Simulation summary

CsK2Yb(PO4)2 (space group P-3m1) | r²SCAN | effective valence band density of states (300 K): 7.9e+20 cm⁻³ | energy offset ΔE to the next same-spin valence band: 0.00 eV | energy offset to the valence-band maximum of the other spin channel: 0.14 eV
NaPuO(AsO4) (space group C2/c) | r²SCAN | effective valence band density of states (300 K): 8.4e+20 cm⁻³ | energy offset ΔE to the next same-spin valence band: 0.21 eV | energy offset to the valence-band maximum of the other spin channel: 1.82 eV
Ba2VO(PO4)2 (space group C2/c) | r2SCAN+U | effective valence band density of states (300 K): 1.1e+21 cm⁻³ | energy offset ΔE to the next same-spin valence band: 0.00 eV | energy offset to the valence-band maximum of the other spin channel: 1.33 eV
TlPuO3(SeO3) (space group P1) | r²SCAN | effective valence band density of states (300 K): 1.3e+20 cm⁻³ | energy offset ΔE to the next same-spin valence band: 0.30 eV | energy offset to the valence-band maximum of the other spin channel: 0.06 eV
Mn3CrO8 (space group R-3m) | r2SCAN+U+rVV10 | effective valence band density of states (300 K): 3.6e+20 cm⁻³ | energy offset ΔE to the next same-spin valence band: 0.05 eV | energy offset to the valence-band maximum of the other spin channel: 0.52 eV
CsPb2TiCl8 (space group P-1) | r2SCAN+U+rVV10 | effective valence band density of states (300 K): 1.9e+20 cm⁻³ | energy offset ΔE to the next same-spin valence band: 1.21 eV | energy offset to the valence-band maximum of the other spin channel: 1.25 eV
AcRhPuO6 (space group P312) | r²SCAN | effective valence band density of states (300 K): 2.8e+20 cm⁻³ | energy offset ΔE to the next same-spin valence band: 0.12 eV | energy offset to the valence-band maximum of the other spin channel: 0.24 eV
TaVO4 (space group I41md) | r2SCAN+U | effective valence band density of states (300 K): 6.1e+20 cm⁻³ | energy offset ΔE to the next same-spin valence band: 0.00 eV | energy offset to the valence-band maximum of the other spin channel: 1.53 eV
fergusonite ytterbium niobate | r²SCAN | effective valence band density of states (300 K): 1.3e+20 cm⁻³ | energy offset ΔE to the next same-spin valence band: 0.01 eV | energy offset to the valence-band maximum of the other spin channel: 0.27 eV
Rb3UPu2S6 (space group C2/m) | r2SCAN+rVV10 | effective valence band density of states (300 K): 4.8e+20 cm⁻³ | energy offset ΔE to the next same-spin valence band: 0.00 eV | energy offset to the valence-band maximum of the other spin channel: 2.50 eV
CaAg5F8 (space group I-4) | r²SCAN | effective valence band density of states (300 K): 5.4e+20 cm⁻³ | energy offset ΔE to the next same-spin valence band: 0.02 eV | energy offset to the valence-band maximum of the other spin channel: 0.07 eV
Rb3UNp2Se6 (space group C2/m) | r2SCAN+rVV10 | effective valence band density of states (300 K): 5.9e+19 cm⁻³ | energy offset ΔE to the next same-spin valence band: 0.04 eV | energy offset to the valence-band maximum of the other spin channel: 2.23 eV
Y2NiCoO6 (space group R-3) | r2SCAN+U | effective valence band density of states (300 K): 5.2e+19 cm⁻³ | energy offset ΔE to the next same-spin valence band: 0.16 eV | energy offset to the valence-band maximum of the other spin channel: 0.75 eV
Rb3MnCl7 (space group P4/mbm) | r2SCAN+U+rVV10 | effective valence band density of states (300 K): 1.6e+21 cm⁻³ | energy offset ΔE to the next same-spin valence band: 0.00 eV | energy offset to the valence-band maximum of the other spin channel: 0.02 eV
BaBi7Ti6O24 (space group P1) | r²SCAN | effective valence band density of states (300 K): 8.8e+19 cm⁻³ | energy offset ΔE to the next same-spin valence band: 0.09 eV | energy offset to the valence-band maximum of the other spin channel: 0.07 eV
Na2CaMoF8 (space group Pmmm) | r2SCAN+U | effective valence band density of states (300 K): 2.5e+20 cm⁻³ | energy offset ΔE to the next same-spin valence band: 0.16 eV | energy offset to the valence-band maximum of the other spin channel: 0.60 eV
PbMo(BO3)2 (space group R-3) | r2SCAN+U | effective valence band density of states (300 K): 2.3e+20 cm⁻³ | energy offset ΔE to the next same-spin valence band: 0.19 eV | energy offset to the valence-band maximum of the other spin channel: 1.00 eV
NaLiMn2Br6 (space group R3) | r2SCAN+U+rVV10 | effective valence band density of states (300 K): 4.7e+20 cm⁻³ | energy offset ΔE to the next same-spin valence band: 0.00 eV | energy offset to the valence-band maximum of the other spin channel: 0.03 eV
KBiCuCl6 (space group C2) | r2SCAN+rVV10 | effective valence band density of states (300 K): 3.1e+20 cm⁻³ | energy offset ΔE to the next same-spin valence band: 0.03 eV | energy offset to the valence-band maximum of the other spin channel: 0.09 eV